Simulation summary

At the PET-MAD-S 1.6 (machine-learned potential) level, Nb6WAl [Cmmm] shows a unit cell volume of 281.6 Å³, a number of formula units Z of 2 and a volume per atom of 17.60 Å³.

At the r2SCAN level, NbHfPbNaO6 [F-43m] shows a unit cell volume of 527.4 Å³ and a number of formula units Z of 4.

According to r2SCAN, Bi3Ba4NaO12 [Im-3m] has a unit cell volume of 627.2 Å³ and a number of formula units Z of 2.

According to MACE-MPA-0 (machine-learned potential), Fe2BaSi [P63/mmc] has a unit cell volume of 171.9 Å³, a number of atoms in the cell of 8 and a volume per atom of 21.49 Å³.

At the r2SCAN level, IrMn3Hf2 [P63/mmc] shows a unit cell volume (Z = 2) of 190.9 Å³.

According to WC, VHf2N3 [P-3m1] (remark: doubtful) has a unit cell volume of 63.14 Å³ and a number of atoms in the cell of 6.

At the mBEEF level, InSc2S [R3m] shows a unit cell volume (hexagonal axes) of 252.7 Å³, a number of atoms in the cell of 12 and a volume per atom of 21.06 Å³.

At the TM level, TaAgTlKSe4 [I222] shows a unit cell volume (Z = 2) of 421.8 Å³ and a volume per atom of 26.36 Å³.

According to r2SCAN, NaScSe2 [I-42d] (remark: doubtful: it relaxed to a cell whose proportions differ from the given one's by over 8%) has a unit cell volume (16 atoms) of 487.6 Å³.

According to PET-MAD-S 1.6 (machine-learned potential), copper indium diselenide (CuInSe2) [C2/m] (remark: doubtful) has a unit cell volume of 161.4 Å³ and a number of formula units Z of 2.

At the PBEsol level, Sn2Pb2S3Te [Cm] shows a unit cell volume (16 atoms) of 424.0 Å³.

At the vdW-DF3-opt2 level, TlNbOBr4 [C2] shows a unit cell volume of 375.9 Å³ and a number of atoms in the cell of 14.